Compound, Space group, Theory, Result
BaSr2TiO5, P4/mmm, HSE06, calculated direct gap Eg^dir 3.17 eV
potassium trifluorochromate(II) (KCrF3), #12, r2SCAN+U, density 3.38 g cm⁻³
TaSiC2, #166, PET-MAD-S 1.6 (machine-learned potential), c44 111.0 GPa; Poisson's ratio (Voigt–Reuss–Hill average) 0.283; longitudinal acoustic velocity (polycrystalline average) 6.682 km/s; polycrystalline shear wave velocity 3.675 km/s; θD from the mean sound velocity 569.0 K
lanthanum platinum borocarbide (LaPt2B2C), #139, "a learned potential, on a structure that the potential relaxed and DFT didn't", "volume of the MLFF-optimized structure without DFT optimization 13.25 Å³ per atom; ΔEf with both energy and relaxation from an ML potential instead of DFT -0.674 eV/atom; ML-potential decomposition energy (negative if stable, structure relaxed by the potential and not by DFT) -8 meV per atom"